crystal & symmetry & system & theory & remark & result \\
\hline
triclinic magnesium titanate & P-1, no. 2 & - & r2SCAN meta-GGA & - & mean Bader basin volume (Mg) 5.1 Å³; mean Bader basin volume (Ti) 7.8 Å³; mean Bader basin volume (O) 18.6 Å³ \\
tetragonal YNbGe & I4/mmm, no. 139 & - & r2SCAN meta-GGA & metallic, and in good metals electrons carry most of the heat & bulk over shear modulus 2.14; longitudinal sound speed 5.06 km/s; transverse sound speed 2.72 km/s; mean sound speed 3.03 km/s; Debye temperature 327 K; minimum lattice thermal conductivity 0.76 W/(m K) \\
orthorhombic rubidium pentasulfide & P2$_1$2$_1$2$_1$, no. 19 & - & HSE06 hybrid DFT & - & theoretical least direct gap 2.80 eV; theoretical band gap with spin-orbit coupling 2.73 eV \\
Na5FeF8 & Cmmm & - & r²SCAN+U & - & site moments (Fe) 4.08 μB \\
rhombohedral ScAl$_2$CON & R-3m, no. 166 & - & r2SCAN meta-GGA & - & electron Frohlich coupling 1.68; electron polaron binding 134 meV; mean longitudinal polar phonon 78 meV \\
rhombohedral Rb$_{12}$NpO$_7$ & R-3, no. 148 & - & r²SCAN+rVV10 & - & mean Bader charge (Rb) 0.57 e; mean Bader charge (Np) 2.71 e; mean Bader charge (O) -1.30 e \\
tetragonal SrAuGa$_3$ & I4mm, no. 107 & - & r2SCAN meta-GGA & - & width of hyperbolic range 0.00 eV; mean interband ε2 from 800 to 2500 nm 27 \\
monoclinic K$_2$Sr$_2$PuO$_6$ & C2/m, no. 12 & - & r²SCAN+U & - & site moments (Pu) 2.15 μB \\
orthorhombic distrontium cerate & Pbam, no. 55 & - & r2SCAN meta-GGA & - & shear modulus 50.0 GPa; Young's modulus 129 GPa; Poisson ratio 0.29; density 5.51 g/cm³; hydrostatic bulk modulus 101 GPa; universal anisotropy index 0.46 \\
monoclinic ordered Sn$_{0.2}$Si$_{0.2}$Ge$_{0.6}$ & C2/m, no. 12 & - & PET-OMAD-S (machine-learned potential) & - & bulk modulus 61 GPa \\
nickel monoaluminide (110) coating on Ta-terminated tungsten carbide-type tantalum nitride (0001) & - & - & r²SCAN+rVV10 & - & work of separation 4.67 J/m²; work of adhesion (at most twice the metal's surface energy) 4.00 J/m²; contact angle 0 degrees; spacing 2.26 Å \\
CoPt4Ni4 & I4/mmm & - & r²SCAN+rVV10 & - & magnetic moment 0.8 μB/atom \\
hexagonal Hf$_5$Al$_3$N & P6$_3$/mcm, no. 193 & Hf(4f) photoemission peak, reference: hafnium, in space group 194 & r2SCAN meta-GGA & - & binding energy from the Fermi level 14.00 eV; binding energy shift -0.20 eV; initial state part of the shift -0.28 eV; screening part of the shift 0.08 eV \\
CsCl-type RuSi & Pm-3m & - & HSE06+SOC & - & undoped conductivity over relaxation time (300 K) 740 ×10¹⁸ per Ω m s; undoped conductivity over relaxation time (600 K) 730 ×10¹⁸ per Ω m s; undoped conductivity over relaxation time (900 K) 730 ×10¹⁸ per Ω m s \\
orthorhombic Y$_2$Cu$_3$Si & Pmm2, no. 25 & - & r2SCAN meta-GGA & - & shear modulus 36.3 GPa; Young's modulus 96.0 GPa; Poisson ratio 0.32; density 5.97 g/cm³; hydrostatic bulk modulus 84.2 GPa; universal anisotropy index 1.1 \\
hexagonal CuAuO$_2$ & P6$_3$/mmc, no. 194 & - & r2SCAN meta-GGA & - & plasma frequency 3.47 eV; rms Fermi velocity 4.24 ×10⁵ m/s; resistivity times mean free path 19.7 ×10⁻¹⁶ Ω m²; lowest plasma frequency 2.90 eV; highest plasma frequency 3.73 eV; resistivity times mean free path along best axis 18.4 ×10⁻¹⁶ Ω m² \\
monoclinic C$_{14}$H$_9$Cl$_2$NO & P2$_1$, no. 4 & - & r²SCAN+rVV10 & - & electrons per atom (filled shells, N 2p) 3.4; band centre from the valence band top (filled shells, N 2p) -5.94 eV; electrons per atom (filled shells, Cl 3p) 5.0; band centre from the valence band top (filled shells, Cl 3p) -3.28 eV \\
orthorhombic ZrTiPdPtSi$_2$ & I2$_1$2$_1$2$_1$, no. 24 & - & Hartree-Fock & - & shear modulus (Hill average) 82.66 GPa; Young's modulus (Hill average) 212.7 GPa; highest zone-centre vibration of the computed cell 371.6 cm⁻¹; energy of mixing from ZrTiPt2Si2 and ZrTiPd2Si2 in the P-4m2 structure -0.701 meV/atom; Poisson's ratio (Hill average) 0.286; longitudinal speed of sound in a polycrystal 6.067 km/s \\
tetragonal Cu$_4$GeP$_8$ & I4$_1$/a, no. 88 & - & r2SCAN meta-GGA & - & electron density of states mass 0.56 m_e; effective density of conduction states at 300 K 1.1e+19 per cm³; distance to the next conduction band 0.16 eV; hole mass 0.93 m_e; hole density of states mass 3.5 m_e; effective density of valence states at 300 K 1.7e+20 per cm³ \\
FeSb2O4 & P42/mbc & - & DFT (PBE) & in its own antiferromagnetic order & magnetic moment 0.0 μB/atom \\
orthorhombic lithium metagermanate & Cmc2$_1$, no. 36 & V$_{\mathrm{O}}$, 8b site (0.15, 0.18, 0.4), under growth conditions most favorable to the defect & r²SCAN with HSE06 band edges & further charges may be stable & formation energy with Fermi level in mid gap 0.62 eV \\
C3H4KN7O & P21 & - & r²SCAN+rVV10 & - & field gradient Vzz (K) 1.81 ×10²¹ V/m²; field gradient's asymmetry (K) 0.55; quadrupole coupling size (K) 2.64 MHz; highest NQR line (K) 1.38 MHz; field gradient Vzz (O) -13.2 ×10²¹ V/m²; field gradient's asymmetry (O) 0.88 \\
stetindite (cerium(IV) silicate) & - & Al$_{\mathrm{Si}}$, in the growth limit that most favours this defect & r²SCAN with HSE06 band edges & - & formation energy with Fermi level at valence band top (charge +1) 2.70 eV; formation energy with Fermi level at valence band top (charge 0) 2.70 eV; formation energy with Fermi level at valence band top (charge -1) 3.14 eV \\
YP5O14 & C2/c & at 600 K & r2SCAN meta-GGA & - & lattice thermal conductivity 1.3 W/(m K); isotopically pure lattice thermal conductivity 1.3 W/(m K); lattice thermal conductivity in 100 nm grains 1.2 W/(m K); lattice thermal diffusivity 0.49 mm²/s; isochoric heat capacity 2.70 MJ/(m³ K); heat capacity weighted anharmonic linewidth percent of frequency 6.3 \\
ZrOSe & P4/nmm & - & r2SCAN meta-GGA & - & lowest optical phonon at the zone centre (negative if imaginary) 147.0 cm⁻¹; mean lattice thermal conductivity at 300 K 11.87 W/(m K); lattice thermal conductivity across the c axis at 300 K 13.69 W/(m K); lattice thermal conductivity along the c axis at 300 K 8.223 W/(m K); mean lattice thermal conductivity at 300 K with a single isotope of each element 12.58 W/(m K) \\
monoclinic Be$_2$(BO$_3$)(OH)·H$_2$O & Cc, no. 9 & - & r²SCAN+rVV10 & - & electron mass within layers 0.57 m_e; electron density of states mass 0.54 m_e; effective density of conduction states at 300 K 1e+19 per cm³; distance to the next conduction band 1.21 eV; hole mass 7.8 m_e; hole mass within layers 7.8 m_e \\
monoclinic NiRh$_3$Pt$_4$ & C2/m, no. 12 & - & r2SCAN meta-GGA & - & volume 14 Å³/atom \\
orthorhombic Cs$_2$InTiCl$_6$ & Immm, no. 71 & - & r²SCAN+U+rVV10 & - & distance to the next valence band of its spin 0.00 eV \\
orthorhombic ordered Sr$_{0.25}$Ca$_{0.75}$Te & Cmmm, no. 65 & (201) surface, SrCa$_3$Te$_4$ termination above SrCa$_3$Te$_4$, from the bulk band edges & HSE06 hybrid DFT & - & surface ionization energy 4.9 eV \\
triclinic Hf$_2$ON$_2$ & P1, no. 1 & - & r2SCAN meta-GGA & - & electron density of states mass 0.68 m_e; effective density of conduction states at 300 K 1.4e+19 per cm³; distance to the next conduction band 0.59 eV; hole mass 2.4 m_e; hole density of states mass 3.8 m_e; effective density of valence states at 300 K 1.8e+20 per cm³ \\
rhombohedral cesium hexafluorouranate(V) & R-3, no. 148 & - & r²SCAN+U & - & bulk modulus 14 GPa \\
hexagonal yttrium disilicide & P6/mmm, no. 191 & - & AM05 & - & density of states within about 0.4 eV of the Fermi level 0.530 states/eV per atom \\